Computed values

r2SCAN with HSE06 band edges run on kyawthuite (BiSbO4), point defect Sn_Bi finished: emission width at 300 K (hole capture at charge -1) = 0.54 eV